First-principles data

With r2SCAN, from the optical spectrum, we obtain for orthorhombic Mg3Hg2Ga (space group Pmma) an ωp,intra of 8.66 eV.